Crystal; Symmetry; Method; Result
TaVSi₂; No. 166; MACE-MPA-0 (machine-learned potential); "unit cell volume (hexagonal axes) 180.9 Å³; number of formula units Z 3"
CsHg₂AlS₄; No. 122; DFT (PBE); "unit cell volume 1083 Å³; number of atoms in the cell 32"
ordered Zr₀.₅Ti₀.₅O₂; No. 166; DFT (PBEsol); unit cell volume (hexagonal axes, 18 atoms) 179.5 Å³
C₁₀H₈BF₂N₂; No. 2; PET-MAD-S 1.6+D3(BJ) (machine-learned potential); unit cell volume (46 atoms) 457.5 Å³
ordered Hf₀.₅Ti₀.₅O₂; No. 7; MACE-MPA-0 (machine-learned potential); unit cell volume (12 atoms) 131.4 Å³
Li₄S₃OH₄; No. 6; PBE0; "unit cell volume (12 atoms) 161.3 Å³; volume per atom 13.44 Å³"
HfTeS₄; No. 12; rVV10; "unit cell volume 289.0 Å³; number of formula units Z 2; volume per atom 24.08 Å³"
TiO; No. 189; MS2; "unit cell volume 61.83 Å³; number of formula units Z 3"
Sr₂Pd₆CuAg₃; No. 187; DFT (PBEsol); "unit cell volume (12 atoms) 222.9 Å³; volume per atom 18.58 Å³"
Ta₃W₅; No. 119; PET-OMAD-S (machine-learned potential); unit cell volume (16 atoms) 261.1 Å³
V2O5; P4; r2SCAN+rVV10; "unit cell volume 170.1 Å³; number of atoms in the cell 14"
C18H16Cl2N2O2; P-1; r2SCAN+rVV10; "unit cell volume 789.6 Å³; number of formula units Z 2"
MnPtCo₃Ni₃; No. 38; DFT (PBEsol); unit cell volume (16 atoms) 180.3 Å³
Lu3Cu3Sb4; I-43d; r2SCAN+rVV10; unit cell volume (Z = 4) 830.0 Å³
stannite-type Cu₂HgGeTe₄; -; DFT (r2SCAN); unit cell volume (Z = 2) 458.7 Å³
ReNi₅; No. 189; PET-OMat-S (machine-learned potential); unit cell volume (Z = 1) 68.30 Å³